Simulation summary

Experimentally, LaSCl (orthorhombic, α-CeSI type, Pbca) has a density of 4.16 g/cm³ (X-ray density, X-ray powder diffraction). r²SCAN+rVV10 gives LaSCl in P4/nmm, no. 129 a hull distance of 29 meV atom⁻¹, an atomisation energy per atom of 5.53 eV atom⁻¹ and a volumetric mass density of 4.23 g/cm^3. r2SCAN meta-GGA gives Rb2TlPaF8 in I-4m2 a hull distance of 5 meV atom⁻¹, an atomisation energy per atom of 4.86 eV atom⁻¹, a volumetric mass density of 5.42 g/cm^3 and a formation energy with SOC of -3.439 eV atom⁻¹. r²SCAN+rVV10 predicts that C₂H₉N₄NaO₃S in P-1, no. 2 has a hull distance of 165 meV atom⁻¹, an atomisation energy per atom of 3.97 eV atom⁻¹ and a volumetric mass density of 1.65 g/cm^3. r²SCAN+rVV10 predicts that NaCdSbTe3 in P21/m has a hull distance of 51 meV atom⁻¹, an atomisation energy per atom of 2.60 eV atom⁻¹, a volumetric mass density of 5.47 g/cm^3 and a formation energy with SOC of -0.468 eV atom⁻¹. r²SCAN+rVV10 gives KGaAl₂I₈ in P-3, no. 147 a hull distance of 30 meV atom⁻¹, an atomisation energy per atom of 2.76 eV atom⁻¹, a volumetric mass density of 3.93 g/cm^3 and a formation energy with SOC of -0.818 eV atom⁻¹. r²SCAN+rVV10 predicts that Tl₂ScPuSe₄ in P2/m, no. 10 has a hull distance of 13 meV atom⁻¹, an atomisation energy per atom of 4.34 eV atom⁻¹, a volumetric mass density of 7.58 g/cm^3 and a formation energy with SOC of -1.366 eV atom⁻¹. r²SCAN+rVV10 gives Ba₃S₄I₂ in C2/c, no. 15 a hull distance of 0.0 meV atom⁻¹, an atomisation energy per atom of 4.29 eV atom⁻¹, a volumetric mass density of 4.45 g/cm^3 and a formation energy with SOC of -1.848 eV atom⁻¹. r²SCAN+rVV10 predicts that K₃CdCl₅ in I4/mcm, no. 140 has a hull distance of 61 meV atom⁻¹, an atomisation energy per atom of 3.16 eV atom⁻¹ and a volumetric mass density of 2.70 g/cm^3. r²SCAN+U gives Ca₃Ni₂Si₄O₁₄ in C2/c, no. 15 a hull distance of 34 meV atom⁻¹ and a volumetric mass density of 3.63 g/cm^3. r2SCAN meta-GGA gives CsRbSb₂O₄ in C2, no. 5 a hull distance of 7 meV atom⁻¹, an atomisation energy per atom of 3.86 eV atom⁻¹, a volumetric mass density of 4.78 g/cm^3 and a formation energy with SOC of -1.620 eV atom⁻¹. r²SCAN+rVV10 gives Sr₂GeSb₂ in P2₁/c, no. 14 a hull distance of 36 meV atom⁻¹, an atomisation energy per atom of 3.60 eV atom⁻¹, a volumetric mass density of 5.07 g/cm^3 and a formation energy with SOC of -0.895 eV atom⁻¹. r2SCAN meta-GGA predicts that CaMgAmNbO₆ in Pc, no. 7 has a hull distance of 16 meV atom⁻¹, an atomisation energy per atom of 6.13 eV atom⁻¹, a volumetric mass density of 6.83 g/cm^3 and a formation energy with SOC of -3.186 eV atom⁻¹. r²SCAN+rVV10 gives SbSe₂ in Cm, no. 8 a hull distance of 87 meV atom⁻¹, an atomisation energy per atom of 2.89 eV atom⁻¹, a volumetric mass density of 5.55 g/cm^3 and a formation energy with SOC of -0.150 eV atom⁻¹. r²SCAN+rVV10 gives BaAl₂SnS₆ in C2/c, no. 15 a hull distance of 83 meV atom⁻¹, an atomisation energy per atom of 4.45 eV atom⁻¹, a volumetric mass density of 3.53 g/cm^3 and a formation energy with SOC of -1.287 eV atom⁻¹. r2SCAN meta-GGA predicts that K2YScS4 in P2/m has a hull distance of 12 meV atom⁻¹, an atomisation energy per atom of 4.81 eV atom⁻¹ and a volumetric mass density of 2.89 g/cm^3. r2SCAN meta-GGA gives LaMg3As3 in Pnma a hull distance of 41 meV atom⁻¹, an atomisation energy per atom of 3.58 eV atom⁻¹ and a volumetric mass density of 4.30 g/cm^3. r2SCAN meta-GGA predicts that Na₂NdHoO₄ in I-4m2, no. 119 (remark: 4f levels left out) has a hull distance of 12 meV atom⁻¹ and a volumetric mass density of 6.07 g/cm^3. r²SCAN+rVV10 gives K₃Ce₃PaSe₈ in R-3m, no. 166 a hull distance of 23 meV atom⁻¹, an atomisation energy per atom of 4.89 eV atom⁻¹, a volumetric mass density of 4.71 g/cm^3 and a formation energy with SOC of -1.932 eV atom⁻¹. r²SCAN+U gives Ga₂Cr₄O₉ in P-3c1, no. 165 a hull distance of 17 meV atom⁻¹ and a volumetric mass density of 5.60 g/cm^3. r²SCAN+U+rVV10 predicts that RbMoCl₆ in Cm, no. 8 has a hull distance of 28 meV atom⁻¹ and a volumetric mass density of 2.81 g/cm^3. r2SCAN meta-GGA gives Na2CdF4 in Pbam a hull distance of 15 meV atom⁻¹, an atomisation energy per atom of 3.70 eV atom⁻¹ and a volumetric mass density of 4.14 g/cm^3. r²SCAN+rVV10 gives CsAu₂AsSe₄ in I222, no. 23 a hull distance of 57 meV atom⁻¹, an atomisation energy per atom of 3.15 eV atom⁻¹, a volumetric mass density of 6.17 g/cm^3 and a formation energy with SOC of -0.358 eV atom⁻¹. r²SCAN+rVV10 gives CaPuCl₆ in R-3, no. 148 a hull distance of 26 meV atom⁻¹, an atomisation energy per atom of 4.10 eV atom⁻¹, a volumetric mass density of 3.69 g/cm^3 and a formation energy with SOC of -2.390 eV atom⁻¹. r²SCAN+rVV10 predicts that Rb₂TcI₂Cl₄ in I4/mmm, no. 139 has a hull distance of 22 meV atom⁻¹, an atomisation energy per atom of 3.29 eV atom⁻¹, a volumetric mass density of 3.89 g/cm^3 and a formation energy with SOC of -1.452 eV atom⁻¹.